Simulation summary

With SevenNet-0 (machine-learned potential), we obtain for Ru4Cu3NiP4 in #215 a polycrystalline P-wave velocity of 5.481 km/s, an aggregate shear-wave velocity VS of 2.082 km/s and a Debye temperature from elastic constants of 294.2 K.